DFT results

Compound	Space group	System	Theory	Remark	Electronic density of states near the Fermi level (within about 0.4 eV) [states/eV per atom]
Co2RhNi3Mg6	Immm, no. 71	+2% biaxial strain in the (001) plane	LDA	-	0.982
YIrSi	Pnma	Hf substituting for Y, 6.25% Hf	r²SCAN+SOC	-	0.367
Re3VS4Te4	R3m, no. 160	-	HSE06	-	0.286
Ni6In2N	Fm-3m, no. 225	-	HSE06	doubtful: the average over energy may be far from the value at the Fermi level itself, and can even change the other way	0.326